Simulation summary

We ran r²SCAN on matlockite-type BaFI (#129) and found that its unit-cell volume (Z = 2) is 175.4 Å³.
We ran optB88-vdW on Cd₃Cl₃Sb (#221) and found that its unit-cell volume (Z = 1) is 187.9 Å³.
We ran optB88-vdW on cubic Na₂O₄W and found that its unit-cell volume (Z = 8) is 761.6 Å³.
When Li2OsFeN6 (R-3) is calculated with MACE-MPA-0 (machine-learned potential), the unit-cell volume (hexagonal axes, Z = 3) is 294.4 Å³.
When PtSe₆SnTi (#149) is calculated with r2SCAN+rVV10, the unit-cell volume (Z = 1) is 218.0 Å³.
When CaCdO₆SeZn (#146) is calculated with r²SCAN (remark: doubtful: the cells may differ in a second way, such as a distortion that only some of them made, so their differences needn't come from the stated change), the unit-cell volume (hexagonal axes, 30 atoms) is 348.2 Å³.
When ordered Hf₀.₅Ti₀.₅O₂ (#13) is calculated with GGA-PBEsol, the unit-cell volume (12 atoms) is 124.4 Å³ and the volume per atom is 10.37 Å³.
When AcBa₂BiO₆ (#14) is calculated with r²SCAN, the unit-cell volume (Z = 2) is 353.6 Å³.
We ran GGA-PBEsol on AlB2-type B₂Y and found that its unit-cell volume is 35.46 Å³ and its number of formula units Z is 1.
We ran r2SCAN+D4 on Bi₂NbTi (#99) and found that its unit-cell volume (Z = 1) is 99.04 Å³.
We ran r²SCAN on Co3O4 (P63mc) and found that its unit-cell volume (Z = 4) is 258.7 Å³.
We ran r²SCAN on GaGeSr₆ (#38) and found that its unit-cell volume (16 atoms) is 673.1 Å³ and its volume per atom is 42.07 Å³.
When NaLiTe (F-43m) is calculated with r²SCAN, the unit-cell volume (Z = 4) is 333.8 Å³ and the volume per atom is 27.82 Å³.
When CoNi₂Pt (#47) is calculated with GGA-PBEsol, the unit-cell volume (4 atoms) is 46.86 Å³.
We ran r2SCAN+rVV10 on Br₂NiSe₆ (#2) and found that its unit-cell volume (Z = 1) is 233.6 Å³.
We ran r²SCAN on ThMnAl (Imma) and found that its unit-cell volume is 250.3 Å³, its number of formula units Z is 4 and its volume per atom is 20.86 Å³.
We ran GGA-PBEsol on Al₂WZn (#69) (remark: doubtful: it relaxed to a cell whose proportions differ from the given one's by over 8%) and found that its unit-cell volume is 231.9 Å³ and its number of atoms in the cell is 16.
When Ba₂O₆PbTi (#123) is calculated with MACE-MPA-0 (machine-learned potential), the unit-cell volume is 147.5 Å³ and the number of formula units Z is 1.
We ran r²SCAN on CuO₁₆Pt₇ (#2) and found that its unit-cell volume (Z = 1) is 255.1 Å³.
When AsNi₂PPdRh (#99) is calculated with HSE, the unit-cell volume (Z = 1) is 76.11 Å³ and the volume per atom is 12.68 Å³.
When GaLi₃Zr₂ (#69) is calculated with GGA-PBEsol, the unit-cell volume is 826.9 Å³ and the number of atoms in the cell is 48.
We ran MACE-MPA-0 (machine-learned potential) on MoP₂Sb₂W (#8) and found that its unit-cell volume is 218.9 Å³, its number of formula units Z is 2 and its volume per atom is 18.24 Å³.
When Sr2CdAlBi4 (I-4m2) is calculated with GGA-PBE, the unit-cell volume is 505.2 Å³ and the number of formula units Z is 2.
When Li2FeF4 (P4/mmm) is calculated with r2SCAN+U, the unit-cell volume (7 atoms) is 118.0 Å³.